First-principles data

1. cubic K3Sb, temperature: 600, bands: hse06, doping: 21: Boltzmann transport at a constant relaxation time (r2SCAN's bands fitted to HSE06's, with spin-orbit coupling) peak power factor with holes at 600 K for 10 fs 25.9 μW/(cm K²), peak power factor with holes at 600 K for 10 fs along the best axis 25.9 μW/(cm K²), ratio of the best axis's peak power factor with holes at 600 K to the worst axis's at that doping 1.0